DFT results

Formula & Space group & Theory & Result \\
\hline
Mg₂HgO₃ & C2/m & DFT (r2SCAN) & unit-cell volume 141.4 Å³; number of atoms in the cell 12; volume per atom 11.78 Å³ \\
W₂MnFe & P4/mmm & DFT (PBE) & unit-cell volume (4 atoms) 54.33 Å³; volume per atom 13.58 Å³ \\
BaPtP & P213 & DFT (r2SCAN) & unit-cell volume (Z = 4) 283.7 Å³; volume per atom 23.64 Å³ \\
CdHgS2 & P3m1 & Stillinger-Weber (force field) & unit-cell volume 99.94 Å³; number of atoms in the cell 4 \\
InGaSe₂ & P3m1 & PET-MAD-S 1.6+D3(BJ) (machine-learned potential) & unit-cell volume 214.1 Å³; number of formula units Z 2; volume per atom 26.76 Å³ \\
LiZn2ScO4 & I-42m & DFT (PBEsol) & unit-cell volume 189.6 Å³; number of atoms in the cell 16 \\
TiW₄ & C2/m & PET-OMat-S (machine-learned potential) & unit-cell volume (10 atoms) 161.0 Å³; volume per atom 16.10 Å³ \\
alpha-Sn & Fd-3m & DFT (PBE) & unit-cell volume (8 atoms) 294.7 Å³; volume per atom 36.84 Å³ \\
IrNiAg₅ & Cm & DFT (r2SCAN) & unit-cell volume (Z = 2) 220.5 Å³; volume per atom 15.75 Å³ \\
CsBiTe₂ & R3̄m & DFT-LDA & unit-cell volume (hexagonal axes) 462.8 Å³; number of atoms in the cell 12 \\
cobalt monosilicide & Pnma & DFT (r2SCAN) & unit-cell volume (Z = 4) 90.79 Å³ \\
LiIn3 & I4/mmm & PET-OMAD-S (machine-learned potential) & unit-cell volume (8 atoms) 180.6 Å³ \\
KAu₂Sn₂ & I4/mmm & r2SCAN+rVV10 & unit-cell volume (10 atoms) 260.3 Å³; volume per atom 26.03 Å³ \\
Ti₂VMo₂Rh₃C₄ & P6₃/mmc & DFT (r2SCAN) & unit-cell volume 274.8 Å³; number of atoms in the cell 24; volume per atom 11.45 Å³ \\
CeTaC₂ & Pnma & DFT (r2SCAN) & unit-cell volume (Z = 4) 229.0 Å³ \\
Ag₁₂In₃Bi & Im3̄m & PET-OMAD-S (machine-learned potential) & unit-cell volume (32 atoms) 583.6 Å³; volume per atom 18.24 Å³ \\